Simulation summary

compound	space group	system	functional	remark	result
rock-salt ZrN	Fm-3m, no. 225	+4.5% shear strain between [001] and [110]	DFT (PBEsol)	-	wavenumber of the lowest-lying optical phonon at the Brillouin zone centre (negative if imaginary) 495.5 cm^-1
MgZrIrCu	F-43m, no. 216	-	r2SCAN meta-GGA	-	wavenumber of the lowest-lying optical phonon at the Brillouin zone centre (negative if imaginary) 108.3 cm^-1
FeBi2	I4/mcm, no. 140	-	PET-OMat-S (machine-learned potential)	-	wavenumber of the lowest-lying optical phonon at the Brillouin zone centre (negative if imaginary) -69.54 cm^-1
Tl2BaSn2Te4	C2/m, no. 12	-	DFT (PBEsol)	-	wavenumber of the lowest-lying optical phonon at the Brillouin zone centre (negative if imaginary) 22.72 cm^-1
CoIrGe2	Pmn21, no. 31	-2% uniaxial strain along [010]	r2SCAN meta-GGA	-	wavenumber of the lowest-lying optical phonon at the Brillouin zone centre (negative if imaginary) 73.27 cm^-1
Ba3Mg2As4	C2/m, no. 12	-	PET-MAD-S 1.6 (machine-learned potential)	-	wavenumber of the lowest-lying optical phonon at the Brillouin zone centre (negative if imaginary) 63.78 cm^-1
InGa3As2SbP	Pm, no. 6	-	r2SCAN meta-GGA	-	wavenumber of the lowest-lying optical phonon at the Brillouin zone centre (negative if imaginary) 44.48 cm^-1
B19 VPt	Pmma, no. 51	+1.6% uniaxial strain along [010], other dimensions held	MEAM (force field)	-	wavenumber of the lowest-lying optical phonon at the Brillouin zone centre (negative if imaginary) 81.22 cm^-1
Mo6B3C	Amm2, no. 38	-0.5% biaxial strain in the (001) plane	r2SCAN meta-GGA	-	wavenumber of the lowest-lying optical phonon at the Brillouin zone centre (negative if imaginary) 119.0 cm^-1
Hf2S	P63/mmc, no. 194	+1.5% biaxial strain in the (0001) plane	HSE06 hybrid DFT	-	wavenumber of the lowest-lying optical phonon at the Brillouin zone centre (negative if imaginary) 80.89 cm^-1
Ta2NbAu	P4/mmm, no. 123	-	PET-MAD-S 1.6 (machine-learned potential)	-	wavenumber of the lowest-lying optical phonon at the Brillouin zone centre (negative if imaginary) 100.9 cm^-1
PdSbAs	Pmn21, no. 31	+1.6% biaxial strain in the (001) plane, other dimensions held	SevenNet-0 (machine-learned potential)	doubtful: it relaxed to a cell whose proportions differ from the given one's by over 8%	wavenumber of the lowest-lying optical phonon at the Brillouin zone centre (negative if imaginary) 32.45 cm^-1
AgInSe2	R-3m, no. 166	-1.5% biaxial strain in the (11-20) plane	r2SCAN meta-GGA	-	wavenumber of the lowest-lying optical phonon at the Brillouin zone centre (negative if imaginary) 37.67 cm^-1
Hg2ZnSe3	P3m1, no. 156	at 4 GPa	DFT (PBEsol)	-	wavenumber of the lowest-lying optical phonon at the Brillouin zone centre (negative if imaginary) 12.41 cm^-1
La2Cr2C3	C2/m	-	SevenNet-l3i5 (machine-learned potential)	-	wavenumber of the lowest-lying optical phonon at the Brillouin zone centre (negative if imaginary) 79.77 cm^-1
InGaAl3As5	Imm2, no. 44	-	HSE06 hybrid DFT	-	wavenumber of the lowest-lying optical phonon at the Brillouin zone centre (negative if imaginary) 54.99 cm^-1
Rh4AgLi	Pmmm	+3.6% shear strain between [010] and [001]	r2SCAN meta-GGA	-	wavenumber of the lowest-lying optical phonon at the Brillouin zone centre (negative if imaginary) 73.79 cm^-1
Ti4MoAl3	P4/mmm, no. 123	-	SevenNet-l3i5 (machine-learned potential)	-	wavenumber of the lowest-lying optical phonon at the Brillouin zone centre (negative if imaginary) 92.93 cm^-1
Ta5V	Cmmm	+0.75% biaxial strain in the (010) plane	DFT (PBEsol)	-	wavenumber of the lowest-lying optical phonon at the Brillouin zone centre (negative if imaginary) 80.54 cm^-1
BaZnGe2O6	R-3	-	DFT (PBEsol)	-	wavenumber of the lowest-lying optical phonon at the Brillouin zone centre (negative if imaginary) 65.42 cm^-1; relative permittivity εr (electronic contribution, averaged over directions) 3.487; orientationally averaged refractive index in the long-wavelength limit 1.867; birefringence (ne − no) -0.098
SrAu2O2	I41/amd, no. 141	-	DFT (PBEsol)	-	wavenumber of the lowest-lying optical phonon at the Brillouin zone centre (negative if imaginary) -90.25 cm^-1
MgHg2ZnSe4	R3m	-	DFT (PBEsol)	-	wavenumber of the lowest-lying optical phonon at the Brillouin zone centre (negative if imaginary) 19.80 cm^-1
YScCu2Ga2	P-3m1, no. 164	at 9 GPa	r2SCAN meta-GGA	-	wavenumber of the lowest-lying optical phonon at the Brillouin zone centre (negative if imaginary) 97.94 cm^-1
Ta2CTe2	R-3m, no. 166	on the lattice of Ta2CSe2	rVV10	-	wavenumber of the lowest-lying optical phonon at the Brillouin zone centre (negative if imaginary) 88.95 cm^-1
monoclinic SiAs	-	at 1.5 GPa	PET-OMat-S+D3(BJ) (machine-learned potential)	-	wavenumber of the lowest-lying optical phonon at the Brillouin zone centre (negative if imaginary) 60.38 cm^-1
Mg4ZnS3Se2	R3m, no. 160	-0.5% biaxial strain in the (0001) plane	DFT (PBEsol)	-	wavenumber of the lowest-lying optical phonon at the Brillouin zone centre (negative if imaginary) 33.58 cm^-1; relative permittivity εr (electronic contribution, averaged over directions) 4.831; orientationally averaged refractive index in the long-wavelength limit 2.198; birefringence (ne − no) -0.048
InGaAlVAs4	Pm, no. 6	-	SevenNet-0 (machine-learned potential)	-	wavenumber of the lowest-lying optical phonon at the Brillouin zone centre (negative if imaginary) 41.48 cm^-1
MnGaSn	I4mm, no. 107	-	DFT (PBEsol)	not the ground state	wavenumber of the lowest-lying optical phonon at the Brillouin zone centre (negative if imaginary) 120.5 cm^-1
ScAlO3	P21/m, no. 11	-1.5% biaxial strain in the (100) plane	DFT (PBEsol)	-	wavenumber of the lowest-lying optical phonon at the Brillouin zone centre (negative if imaginary) 119.5 cm^-1; relative permittivity εr (electronic contribution, averaged over directions) 3.566; orientationally averaged refractive index in the long-wavelength limit 1.889
MoAu5	Cmmm, no. 65	-	r2SCAN meta-GGA	not the ground state	wavenumber of the lowest-lying optical phonon at the Brillouin zone centre (negative if imaginary) 59.23 cm^-1
Ga5AlP4Sb2	Pmm2, no. 25	-0.75% biaxial strain in the (001) plane	MACE-MPA-0 (machine-learned potential)	-	wavenumber of the lowest-lying optical phonon at the Brillouin zone centre (negative if imaginary) 51.11 cm^-1
HfFe2Pd9	P4/mmm, no. 123	-	PET-OMat-S (machine-learned potential)	-	wavenumber of the lowest-lying optical phonon at the Brillouin zone centre (negative if imaginary) 72.77 cm^-1